r²SCAN run on Ni2MnFe (C2, no. 5) (remark: doubtful) finished: volume of the conventional unit cell = 285.5 Å³, number of formula units Z = 6
r²SCAN run on KIn3Cr2V2Cl12 (C2, no. 5) finished: volume of the conventional unit cell (Z = 2) = 972.8 Å³
r²SCAN run on TiNb2Pt (Ama2, no. 40) finished: volume of the conventional unit cell (Z = 4) = 268.8 Å³
r²SCAN run on Ti6Al2As (P-62m, no. 189) finished: volume of the conventional unit cell (Z = 1) = 149.6 Å³
PET-OMAD-S (machine-learned potential) run on Ti3Ru2Au (P4/mmm, no. 123) finished: volume of the conventional unit cell (Z = 1) = 90.00 Å³
PBE+U run on CoS2O5 (C2/c, no. 15) finished: volume of the conventional unit cell = 428.2 Å³, number of atoms in the cell = 32, volume per atom = 13.38 Å³
revPBE0 run on Rb2LiTcO4 (I-4, no. 82) finished: volume of the conventional unit cell = 280.4 Å³, number of atoms in the cell = 16
r²SCAN+rVV10 run on Li5Fe2N4 (I222, no. 23) finished: volume of the conventional unit cell = 208.8 Å³, number of atoms in the cell = 22
r²SCAN+rVV10 run on CsCu2ICl2 (P21/m) finished: volume of the conventional unit cell = 330.0 Å³, number of formula units Z = 2, volume per atom = 27.50 Å³
HSE12 run on La6In2SnGe (F222, no. 22) finished: volume of the conventional unit cell (40 atoms) = 1256 Å³
r²SCAN run on Hf3TiN4 (R-3m, no. 166) finished: volume of the conventional unit cell (hexagonal axes) = 266.2 Å³, number of formula units Z = 3
rSCAN run on Cd4H5F3 (P-43m) finished: volume of the conventional unit cell (12 atoms) = 141.8 Å³
r²SCAN run on B1 AmP finished: volume of the conventional unit cell = 193.2 Å³, number of atoms in the cell = 8, volume per atom = 24.14 Å³
r²SCAN run on Mg4CdO5 (C2/m) finished: volume of the conventional unit cell = 202.4 Å³, number of atoms in the cell = 20
r²SCAN+D4 run on Y2GeI2 (R-3m) finished: volume of the conventional unit cell (hexagonal axes) = 494.3 Å³, number of formula units Z = 3
PBE run on CdZnS2 (P3m1, no. 156) finished: volume of the conventional unit cell (16 atoms) = 368.9 Å³, volume per atom = 23.06 Å³
HSE06 run on PtAl4Sn (P4/mmm, no. 123) finished: volume of the conventional unit cell = 118.4 Å³, number of formula units Z = 1
BEEF-vdW run on VTiCN (P4/nmm, no. 129) finished: volume of the conventional unit cell (Z = 2) = 75.03 Å³
PET-OMat-S (machine-learned potential) run on AlGaN2 (P4/mmm, no. 123) finished: volume of the conventional unit cell = 36.38 Å³, number of formula units Z = 1, volume per atom = 9.095 Å³
rMS-RPBEl run on Na2SrSnSe4 (I-42m, no. 121) finished: volume of the conventional unit cell (Z = 2) = 494.4 Å³
GFN1-xTB (tight binding) run on Si2GeSn (Cm, no. 8) finished: volume of the conventional unit cell = 389.5 Å³, number of formula units Z = 4
rev-vdW-DF2 run on InB3N4 (Pmm2, no. 25) finished: volume of the conventional unit cell = 91.23 Å³, number of atoms in the cell = 8
r²SCAN run on TiIrBi (F-43m) finished: volume of the conventional unit cell = 246.7 Å³, number of formula units Z = 4
PBEsol+D3(BJ) run on Zn5CdSnO8 (Immm) finished: volume of the conventional unit cell (30 atoms) = 328.4 Å³
PET-MAD-S 1.6 (machine-learned potential) run on Cd5PbTe6 (C2/m, no. 12) finished: volume of the conventional unit cell = 701.6 Å³, number of atoms in the cell = 24
MACE-MPA-0 (machine-learned potential) run on Ca3SbBr2Cl (P4/mmm, no. 123) finished: volume of the conventional unit cell (7 atoms) = 226.0 Å³
WC run on ScGeIO6 (P312, no. 149) (remark: doubtful: it relaxed to a cell whose proportions differ from the given one's by over 8%) finished: volume of the conventional unit cell = 103.7 Å³, number of formula units Z = 1
PBEsol run on SnGeTe2 (Pm) finished: volume of the conventional unit cell (12 atoms) = 344.9 Å³, volume per atom = 28.74 Å³
GFN1-xTB (tight binding) run on Ge2Sn9C (P3m1, no. 156) finished: volume of the conventional unit cell = 351.5 Å³, number of formula units Z = 1
r²SCAN run on In2SeS4 (I4/m) finished: volume of the conventional unit cell = 346.6 Å³, number of atoms in the cell = 14
r²SCAN run on LaZnN (P4_2/mmc, no. 131) finished: volume of the conventional unit cell = 109.5 Å³, number of formula units Z = 2
PBE run on InP (P6_3/mmc, no. 194) finished: volume of the conventional unit cell = 86.45 Å³, number of atoms in the cell = 4